Computed values

compound	space group	method	n<sub>⊥c</sub> (λ = 589 nm)	index of refraction for c-polarized light (589 nm)
tetragonal Eu<sub>2</sub>BrClF<sub>2</sub>	P4mm	r²SCAN shifted to the HSE06 gap	1.86	1.81